Simulation summary

* Cs2InGaSe4 (C2/m): HSE06 computed min. direct gap 2.04 eV
* PbK₂H₂S₃ (Cm, No. 8): HSE06 computed min. direct gap 2.88 eV
* Hf2BN (R-3m): PBEsol, Reuss's bound at 300 K PBEsol-calculated K_Reuss at 300 K 225 GPa
* Rb₂Cu₃AlF₁₂ (rubidium copper aluminum fluoride) (C2, No. 5), double counting: fixed, kelvin: 600: PBEsol+DMFT at 600 K with a fixed double counting percentage of magnetic-ion-derived states at the poorer edge of the DMFT gap Eg, reported as 0 if Eg is zero or set by a wide band 0.0 %
* Ba2PbZrO6 (R32): r2SCAN static εr 32.5
* PbBi₂Se₄ (lead bismuth selenide) (R3̄m, No. 166): r2SCAN+rVV10 ΔHf -0.50 eV atom⁻¹
* rock-salt CsH (Fm-3m): r2SCAN+rVV10 pressure dependence of the mean index of refraction d⟨n⟩/dP 45.98 10⁻³ per GPa, maximum stress-optic coefficient 22.67 per TPa, highest AO figure of merit for longitudinal acoustic waves 36.7 10⁻¹⁵ s³/kg
* cesium hafnium chloride (Cs₂HfCl₆) (P3̄m1, No. 164): HSE06 with spin-orbit coupling difference between the minimum direct gap and the fundamental gap (HSE06+SOC) 0.00 eV
* silver bismuth telluride (AgBiTe₂) (R3̄m, No. 166): LAK (remark: doubtful: it includes the strain energy of another functional's geometry) ΔHf -0.04 eV atom⁻¹
* LiCa2AlGe2 (P3m1): r2SCAN volumetric mass density 3.35 g/cc, E_coh 3.39 eV atom⁻¹, D(EF) 0.11 per eV per atom
* BaCaTi₂O₆ (barium calcium titanium oxide) (R3, No. 146): HSE06 computed bandgap 4.18 eV
* Sr2HfZrO6 (I4/m), H substituting for O (2-fold site), 1 in 18: r2SCAN+D3(BJ) substitutional energy 6.57 eV